First-principles data

- Ba₂CuSe₃ [P4/nmm, no. 129]: PET-MAD, harmonic, at constant volume, on a structure that the potential relaxed and DFT didn't harmonic heat capacity at 298 K by a learned potential 146.4 J/(mol K)
- Y₂MgIr₃Ga₄ [P4̄m2, no. 115]: DFT-r2SCAN ΔE_hull 91 meV per atom, crystal binding energy relative to isolated atoms 4.98 eV/atom, electronic DOS g(EF) 0.51 per eV per atom, Sommerfeld constant without mass enhancement 12.0 mJ/(mol K²), D_calc 9.61 g/cm^3, formation energy per atom including spin-orbit coupling -0.705 eV/atom
- SnGe₆Te₈ [R3̄, no. 148]: r2SCAN+rVV10 ΔE_hull 87 meV per atom, crystal binding energy relative to isolated atoms 3.20 eV/atom, electronic DOS g(EF) 0.08 per eV per atom, Sommerfeld constant without mass enhancement 2.7 mJ/(mol K²), D_calc 5.64 g/cm^3, formation energy per atom including spin-orbit coupling -0.007 eV/atom
- Zr₂V₁₂P₇ [P6̄, no. 174]: DFT-r2SCAN ΔE_hull 0.0 meV per atom, crystal binding energy relative to isolated atoms 5.32 eV/atom, electronic DOS g(EF) 0.52 per eV per atom, Sommerfeld constant without mass enhancement 25.4 mJ/(mol K²), D_calc 5.96 g/cm^3
- EuCuOSe [P4/nmm, no. 129]: DFT-r2SCAN ΔE_hull 0.0 meV per atom, crystal binding energy relative to isolated atoms 4.71 eV/atom, electronic DOS g(EF) 0.89 per eV per atom, Sommerfeld constant without mass enhancement 8.44 mJ/(mol K²), D_calc 7.34 g/cm^3
- YNiSi3 [Cmmm]: DFT-r2SCAN constant-volume heat capacity (Cv, 50 K) 17.0 J/(mol K), constant-volume heat capacity (Cv, 100 K) 54.5 J/(mol K), constant-volume heat capacity (Cv, 200 K) 94.0 J/(mol K), constant-volume heat capacity (Cv, 298 K) 109.0 J/(mol K), constant-volume heat capacity (Cv, 600 K) 120.5 J/(mol K), constant-volume heat capacity (Cv, 1000 K) 123.0 J/(mol K)
- niobium monoxide [Pm3̄m, no. 221]: r2SCAN+DMFT at 600 K, paramagnetic mass renormalisation factor within DMFT 1.11, DMFT electronic specific heat coefficient per formula unit 2.2 mJ/(mol K²), largest unscreened (instantaneous) local moment along one axis within DMFT 1.56 μB, largest long-lived local moment of the paramagnet along a single axis from dynamical mean-field theory 0.10 μB, charge gap of the paramagnetic DMFT solution 0.0 eV; vs observed: Sommerfeld coefficient = 2.48 mJ/(mol K²) (ordered defect NaCl), band gap = 0 eV (NaCl type, a metal, no gap)
- Ca2AgZn [P21/m]: DFT-r2SCAN ΔE_hull 12 meV per atom, crystal binding energy relative to isolated atoms 2.40 eV/atom, electronic DOS g(EF) 0.65 per eV per atom, Sommerfeld constant without mass enhancement 6.16 mJ/(mol K²), D_calc 3.96 g/cm^3
- Sc4ZrFe5 [P4/mmm]: PBEsol+DMFT Sommerfeld coefficient γ 95.03 mJ/(mol K²)
- CrNi₁₄Ga [P4/mmm, no. 123]: DFT-r2SCAN ΔE_hull 23 meV per atom, crystal binding energy relative to isolated atoms 4.51 eV/atom, electronic DOS g(EF) 0.94 per eV per atom, Sommerfeld constant without mass enhancement 35.5 mJ/(mol K²), D_calc 9.05 g/cm^3
- Pd₈Si₂Sb [C2/m, no. 12]: DFT-r2SCAN ΔE_hull 8 meV per atom, crystal binding energy relative to isolated atoms 4.62 eV/atom, electronic DOS g(EF) 0.38 per eV per atom, Sommerfeld constant without mass enhancement 10.0 mJ/(mol K²), D_calc 10.16 g/cm^3, formation energy per atom including spin-orbit coupling -0.555 eV/atom
- CaNb2O6 [C2/m]: DFT-r2SCAN S_vib at 50 K 9.9 J/(mol K), S_vib at 100 K 41.4 J/(mol K), S_vib at 200 K 113.4 J/(mol K), S_vib at 298 K 174.6 J/(mol K), S_vib at 600 K 306.9 J/(mol K), S_vib at 1000 K 415.8 J/(mol K); vs observed: CaNb2O6 (Pbcn): standard entropy = 167.3 J/(mol K) (298.15 K, low-temperature heat capacity)
- In2S2Te [I41md]: DFT-r2SCAN wavenumber of the lowest-lying optical phonon at the Brillouin zone centre (negative if imaginary) 34.67 cm⁻¹, mean linear thermal expansivity at 300 K 8.045 10⁻⁶/K, thermodynamic Grüneisen parameter γth at 300 K 0.378, heat capacity at constant pressure (300 K) 116.70 J/(mol K), entropy (298.15 K) 195.30 J/(mol K)
- ScRh₂Pt [P4/mmm, no. 123]: DFT-r2SCAN ΔE_hull 0.0 meV per atom, crystal binding energy relative to isolated atoms 5.98 eV/atom, electronic DOS g(EF) 0.79 per eV per atom, Sommerfeld constant without mass enhancement 7.44 mJ/(mol K²), D_calc 12.27 g/cm^3, formation energy per atom including spin-orbit coupling -0.822 eV/atom
- Nb₂Mo₄Co₃Ru₃ [Pmm2, no. 25], 1/1 superlattice: PBEsol+DMFT Sommerfeld coefficient γ 40.10 mJ/(mol K²)
- Sc4YN5 [I4/m]: DFT-r2SCAN wavenumber of the lowest-lying optical phonon at the Brillouin zone centre (negative if imaginary) 202.9 cm⁻¹, mean linear thermal expansivity at 300 K 8.151 10⁻⁶/K, basal-plane linear expansion coefficient α⊥ at 300 K 7.753 10⁻⁶/K, linear thermal expansivity along c at 300 K 8.947 10⁻⁶/K, thermodynamic Grüneisen parameter γth at 300 K 1.843, heat capacity at constant pressure (300 K) 196.1 J/(mol K)
- LaSc₂Pd [P4/mmm, no. 123]: DFT-r2SCAN ΔE_hull 85 meV per atom, crystal binding energy relative to isolated atoms 4.43 eV/atom, electronic DOS g(EF) 0.53 per eV per atom, Sommerfeld constant without mass enhancement 5.00 mJ/(mol K²), D_calc 5.84 g/cm^3
- Ti₃MoIn₂ [Cmmm, no. 65]: DFT-r2SCAN ΔE_hull 20 meV per atom, crystal binding energy relative to isolated atoms 4.34 eV/atom, electronic DOS g(EF) 0.36 per eV per atom, Sommerfeld constant without mass enhancement 5.16 mJ/(mol K²), D_calc 7.30 g/cm^3
- Ca₅Ga₂Sb [I4/mcm, no. 140]: DFT-r2SCAN ΔE_hull 10 meV per atom, crystal binding energy relative to isolated atoms 3.02 eV/atom, electronic DOS g(EF) 0.42 per eV per atom, Sommerfeld constant without mass enhancement 7.84 mJ/(mol K²), D_calc 3.27 g/cm^3, formation energy per atom including spin-orbit coupling -0.686 eV/atom
- Ta₂PTe₂ [R3̄m, no. 166]: r2SCAN+rVV10 ΔE_hull 87 meV per atom, crystal binding energy relative to isolated atoms 5.64 eV/atom, electronic DOS g(EF) 0.38 per eV per atom, Sommerfeld constant without mass enhancement 4.50 mJ/(mol K²), D_calc 9.32 g/cm^3, formation energy per atom including spin-orbit coupling -0.579 eV/atom
- LaOsRhB2 [F222]: DFT-r2SCAN ΔE_hull 0.0 meV per atom, crystal binding energy relative to isolated atoms 6.67 eV/atom, electronic DOS g(EF) 0.25 per eV per atom, Sommerfeld constant without mass enhancement 2.90 mJ/(mol K²), D_calc 9.84 g/cm^3, formation energy per atom including spin-orbit coupling -0.682 eV/atom
- Cu3Cr4Ti2Se12 [C2/c]: DFT-r2SCAN ΔE_hull 0.0 meV per atom, crystal binding energy relative to isolated atoms 3.97 eV/atom, electronic DOS g(EF) 0.24 per eV per atom, Sommerfeld constant without mass enhancement 12.0 mJ/(mol K²), D_calc 5.61 g/cm^3
- TaCo [Pnma, no. 62]: PBEsol+DMFT Sommerfeld coefficient γ 3.698 mJ/(mol K²)
- NbO-type tungsten mononitride (WN): DFT-PBEsol wavenumber of the lowest-lying optical phonon at the Brillouin zone centre (negative if imaginary) 134.7 cm⁻¹, mean linear thermal expansivity at 300 K 4.175 10⁻⁶/K, thermodynamic Grüneisen parameter γth at 300 K 1.722, heat capacity at constant pressure (300 K) 37.80 J/(mol K), entropy (298.15 K) 41.52 J/(mol K)